Q: What does optB86b-vdW give for β-ZrNI?
A: The cell volume (hexagonal axes) is 377.6 Å³ and the number of atoms in the cell is 18.

Task: estimate the MACE-MPA-0 (machine-learned potential) result for L11 PtCu.
Answer: cell volume (hexagonal axes) 83.94 Å³ and number of formula units Z 3